Formula; Symmetry; Case; Theory; Remark; Result
Rb2Zn2OS2; C2/m; -; r²SCAN; -; "Bader partial charge averaged over Rb sites 0.81 e; Bader partial charge averaged over Zn sites 1.02 e; Bader partial charge averaged over O sites -1.35 e; Bader partial charge averaged over S sites -1.16 e"
RhPd7Pt4; P-3m1; -; r²SCAN+SOC; -; "anisotropy constant K 2.27 MJ/m³; anisotropy energy E_ani 2.5 meV per magnetic atom; magnetic hardness parameter κ 5.61; upper bound on (BH)_max 18 kJ/m³; spin-only magnetisation 0.30 T"
Nb2CuC; P6_3/mmc; -; r²SCAN; -; "reflectance dip wavelength 510 nm; reflectance at the dip 44 %"
Sr4CoCuAg2N2; I4/mmm; -; HISS; -; calculated bandgap 0.0 eV
CaGeSiO5; C2/c; Sb-for-Ge substitution (Sb_Ge); r²SCAN with HSE06 band edges; -; "ZPL position for hole capture by a center of charge -1 4.26 eV; relaxation energy for hole capture in charge state -1 1.56 eV; ⟨ħω⟩ (h⁺ capture, initial q = -1) 64 meV; lower-bound Huang-Rhys factor for capture of a hole by the defect with charge -1 24.3; PL peak position for radiative hole capture by the -1 charge state 2.69 eV"
Y6AgZn3; P2_1/m; -; r²SCAN; -; ρλ product along the least favorable axis 47.1 ×10⁻¹⁶ Ω m²
a-Sn0.64Ga0.36O1.82; -; -; r²SCAN+rVV10; a learned potential made the glass; "minimum thermal conductivity κ_min at 300 K from the Cahill model 1.0 W m-1 K-1; high-T Cahill-Watson-Pohl minimum thermal conductivity 1.1 W m-1 K-1; longitudinal wave velocity 5.37 km s⁻¹; transverse sound velocity v_t 2.82 km s⁻¹"
ScMnSi; P-62m; -; PBEsol; -; resistivity ρ at 300 K 140 uOhm cm
CsLaGe2O6; C2/c; -; r²SCAN; -; "occupation n_5p per Cs atom 5.9; centre of gravity of the occupied Cs 5p states with respect to the top of the valence band -5.98 eV; occupation n_5d per La atom 1.1; centre of gravity of the occupied La 5d states with respect to the top of the valence band -2.35 eV; occupation n_4f per La atom 0.2; centre of gravity of the occupied La 4f states with respect to the top of the valence band -1.25 eV"
B-type Tm2O3; -; -; r²SCAN; -; "average Bader volume per Tm atom 12.2 Å3; average Bader volume per O atom 13.4 Å3"
CoSiO4; I-4; -; HSE06; -; "calculated lowest direct bandgap 2.50 eV; mass density 2.38 g/cc; energy relative to competing phases 318 meV per atom"
β-Mg2P2O7; -; -; optB88-vdW; -; calculated direct band gap 5.460 eV
Sc2Si4O11; P-1; at 3 GPa; DD-RSH-CAM; -; calculated bandgap 8.6 eV
In2Se; P-3m1; -1% (11-20) biaxial strain; HSE06; -; min. optical phonon freq. at Γ (imag. as negative) 77.33 cm^-1
NaZnP; P4/nmm; Zn on P's site; HSE06; -; "(-1/-2) charge transition level above the VBM 1.29 eV; (-1/-2) charge transition level below the CBM 0.48 eV; (-2/-3) charge transition level above the VBM 1.64 eV; (-2/-3) charge transition level below the CBM 0.12 eV"
Cu(111)/YF3(001); -; -; r²SCAN+rVV10; this method failed a lab check: a work of adhesion's change between two substrates; "work of interfacial separation per unit area 0.62 J/m2; work of adhesion W_ad (at most 2γ_metal) 0.62 J/m2; contact angle 132 degrees"
C14H15NO4; C2/c; -; r²SCAN+rVV10; -; "formation energy relative to the convex hull 131 meV per atom; atomization energy per atom 5.01 eV per atom; mass density 1.43 g/cc"
η-carbide Nb4Ni2C; -; -; r²SCAN; -; "nearest-neighbour Nb–C distance 2.17 Å; nearest-neighbour Nb–Ni distance 2.50 Å"
PdBi; P6_3/mmc; -; r²SCAN; -; dominant Raman mode frequency 87 cm^-1
Sr2Zn7Ga; P-4m2; -; r²SCAN; metallic, and in good metals electrons carry most of the heat; "bulk/shear modulus ratio 2.07; P-wave velocity V_P 3.99 km s⁻¹; transverse acoustic velocity 2.16 km s⁻¹; average acoustic velocity 2.41 km s⁻¹; Debye temperature θ_D 265 K; minimum lattice contribution to the thermal conductivity 0.63 W m-1 K-1"
La5Sn2Si; Pbam; -; r²SCAN; -; total DOS at the Fermi energy calculated with SOC 0.54 per eV per atom
In8Ge2Sb4SeS; Amm2; -; r²SCAN; -; average bond length from S to its 4 closest atoms 2.709 Å
Ta4Mn3Co; Pmmm; -; r²SCAN; -; "Ta 5d PDOS at E_F (states/eV/Ta atom) 0.22; Mn 3d PDOS at E_F (states/eV/Mn atom) 0.24; Co 3d PDOS at E_F (states/eV/Co atom) 0.18"
Ge2TeI2; R-3m; -; DD-RSH-CAM with spin-orbit coupling; -; calculated energy by which the lowest direct gap exceeds the band gap with the DD-RSH-CAM functional 0.00 eV
ordered In0.25Al0.75P0.5Sb0.25As0.25; Cm; +2% (100) biaxial strain; r²SCAN; -; atomic volume 25 A^3/atom
AgCd2InS4; I-42m; electrons; PBEsol on HSE06 bands; -; ħω_max 41 meV
TaNb3Pd8; C2/m; -; PBEsol; -; "speed of sound (longitudinal, polycrystalline) 5.372 km s⁻¹; polycrystalline shear wave velocity 2.736 km s⁻¹; Debye temperature derived from elastic moduli 368.0 K"
CaIn2SnO6; R3; under 6 GPa; HSE06; without LO-TO splitting; ω_max(Γ) 659 cm^-1
ZrHfNbN3; P3m1; -; optB88-vdW; doubtful: it includes the strain energy of another functional's geometry; E_f -1.7 eV per atom
low-temperature tetragonal Pr2NiO4; -; absolute temperature 300 K; r²SCAN+U; -; "κ_ph ∥ a 3.4 W m-1 K-1; b-direction phonon thermal conductivity k_ph 3.4 W m-1 K-1; κ_ph ∥ c 3.6 W m-1 K-1"
ordered Rb0.5K0.5EuBi; P4mm; -; HSE06; -; calculated lowest direct bandgap 1.24 eV
CsCO2N5; C2/c; -; HSE06; -; calculated lowest direct bandgap 4.30 eV